## monoclinic Sn₃IrMg [#12]
r2SCAN results
dNN(Ir–Sn): 2.65 Å
dNN(Mg–Ir): 2.66 Å

## cubic SnAgCaSr [#216]
r2SCAN results
mean imaginary part of the interband dielectric function from 800 to 2500 nm: 17